DFT results

When CaCuMgS<sub>3</sub> (P-62m) is calculated with PBEsol, the unit cell volume (Z = 2) is 245.5 Å³.
When F<sub>3</sub>Na<sub>3</sub>O<sub>3</sub>Te (R3) is calculated with SevenNet-l3i5 (machine-learned potential), the volume of the unit cell (hexagonal axes) is 421.6 Å³ and the number of formula units Z is 3.